Simulation summary

Within r²SCAN, intermetallic MgHf4In5 (P4/mmm) is found to have a Bader partial charge averaged over Mg sites of 1.50 e, a Bader partial charge averaged over Hf sites of 0.78 e and a Bader partial charge averaged over In sites of -0.92 e.
Within r²SCAN, CS5Y6 (C2/m) is found to have a Bader partial charge averaged over Y sites of 1.76 e, a Bader partial charge averaged over C sites of -2.45 e and a Bader partial charge averaged over S sites of -1.63 e.
Within r2SCAN+rVV10, the strontium tin antimonide Sr2SnSb4 (P-4m2) is found to have a Bader partial charge averaged over Sr sites of 1.38 e, a Bader partial charge averaged over Sn sites of 0.26 e and a Bader partial charge averaged over Sb sites of -0.76 e.
MgCd2O3 (Cmc21) was studied in r²SCAN, where its Bader partial charge averaged over Mg sites equals 1.73 e, its Bader partial charge averaged over Cd sites equals 1.20 e and its Bader partial charge averaged over O sites equals -1.38 e.
PtIrO4 (I41md) was studied in r²SCAN, where its Bader partial charge averaged over Pt sites equals 1.73 e, its Bader partial charge averaged over Ir sites equals 1.88 e and its Bader partial charge averaged over O sites equals -0.90 e.
OPaS (P4/nmm) was studied in r²SCAN, where its Bader partial charge averaged over Pa sites equals 2.48 e, its Bader partial charge averaged over O sites equals -1.30 e and its Bader partial charge averaged over S sites equals -1.18 e.
Within r²SCAN, intermetallic PdIn4 (P4/mmm) is found to have a Bader partial charge averaged over Pd sites of -0.89 e and a Bader partial charge averaged over In sites of 0.22 e.
Within r²SCAN, the lanthanum silver nitride La2AgN (Cmcm) is found to have a Bader partial charge averaged over La sites of 1.38 e, a Bader partial charge averaged over Ag sites of -0.95 e and a Bader partial charge averaged over N sites of -1.82 e.
NaMgMnCl6 (C2/c) was studied in r2SCAN+U, where its Bader partial charge averaged over Na sites equals 0.90 e, its Bader partial charge averaged over Mg sites equals 1.74 e, its Bader partial charge averaged over Mn sites equals 1.62 e and its Bader partial charge averaged over Cl sites equals -0.71 e.
Sr2AuAl4Si3 (P-4m2) was studied in r²SCAN, where its Bader partial charge averaged over Sr sites equals 1.37 e, its Bader partial charge averaged over Au sites equals -2.18 e, its Bader partial charge averaged over Al sites equals 1.49 e and its Bader partial charge averaged over Si sites equals -2.18 e.
Within r2SCAN+rVV10, K2HfI2Br4 (I4/mmm) is found to have a Bader partial charge averaged over K sites of 0.88 e, a Bader partial charge averaged over Hf sites of 2.25 e, a Bader partial charge averaged over I sites of -0.64 e and a Bader partial charge averaged over Br sites of -0.68 e.
MgRhSn (P4/nmm) was studied in r²SCAN, where its Bader partial charge averaged over Mg sites equals 1.57 e, its Bader partial charge averaged over Rh sites equals -1.19 e and its Bader partial charge averaged over Sn sites equals -0.38 e.
Within r²SCAN, Ag2CdSiO4 (I-4) is found to have a Bader partial charge averaged over Ag sites of 0.65 e, a Bader partial charge averaged over Cd sites of 1.27 e, a Bader partial charge averaged over Si sites of 3.29 e and a Bader partial charge averaged over O sites of -1.47 e.
Within r²SCAN, CuAu4Ge (C2/m) is found to have a Bader partial charge averaged over Cu sites of 0.39 e, a Bader partial charge averaged over Au sites of -0.24 e and a Bader partial charge averaged over Ge sites of 0.56 e.
Within r²SCAN, Sc3NiGe2 (Pnma) is found to have a Bader partial charge averaged over Sc sites of 1.52 e, a Bader partial charge averaged over Ni sites of -1.11 e and a Bader partial charge averaged over Ge sites of -1.72 e.
Within r²SCAN, intermetallic RhPdAl4 (C2/m) is found to have a Bader partial charge averaged over Rh sites of -3.05 e, a Bader partial charge averaged over Pd sites of -2.35 e and a Bader partial charge averaged over Al sites of 1.35 e.
SrCu2GaSe4 (I-42m) was studied in r²SCAN, where its Bader partial charge averaged over Sr sites equals 1.53 e, its Bader partial charge averaged over Cu sites equals 0.49 e, its Bader partial charge averaged over Ga sites equals 1.07 e and its Bader partial charge averaged over Se sites equals -0.90 e.
Mg3Rh2AuIn3 (P-62m) was studied in r²SCAN, where its Bader partial charge averaged over Mg sites equals 1.57 e, its Bader partial charge averaged over Rh sites equals -1.34 e, its Bader partial charge averaged over Au sites equals -2.08 e and its Bader partial charge averaged over In sites equals 0.02 e.
CaLa2Mg9 (R-3m) was studied in r²SCAN, where its Bader partial charge averaged over Ca sites equals 1.34 e, its Bader partial charge averaged over La sites equals 0.80 e and its Bader partial charge averaged over Mg sites equals -0.33 e.
Ba12GaS20Si3 (Pm) was studied in r2SCAN+rVV10, where its Bader partial charge averaged over Ba sites equals 1.50 e, its Bader partial charge averaged over Ga sites equals 1.26 e, its Bader partial charge averaged over Si sites equals 2.72 e and its Bader partial charge averaged over S sites equals -1.37 e.
Within r²SCAN, intermetallic Y2AuIn (Amm2) is found to have a Bader partial charge averaged over Y sites of 1.66 e, a Bader partial charge averaged over Au sites of -1.91 e and a Bader partial charge averaged over In sites of -1.41 e.
Within r²SCAN, intermetallic TaMo7 (Cmmm) is found to have a Bader partial charge averaged over Ta sites of 0.63 e and a Bader partial charge averaged over Mo sites of -0.09 e.
Within r²SCAN, the calcium vanadium nitride Ca2VN3 (Cmce) is found to have a Bader partial charge averaged over Ca sites of 1.50 e, a Bader partial charge averaged over V sites of 1.89 e and a Bader partial charge averaged over N sites of -1.63 e.
Within r²SCAN, the titanium niobium antimonide TiNb2Sb (Ama2) is found to have a Bader partial charge averaged over Ti sites of 1.01 e, a Bader partial charge averaged over Nb sites of 0.16 e and a Bader partial charge averaged over Sb sites of -1.34 e.